When Rb2K3TeO6 (space group C2/m, monoclinic) is calculated with DFT-r2SCAN, the density of states at the Fermi level with spin-orbit coupling is 0.80 per eV per atom.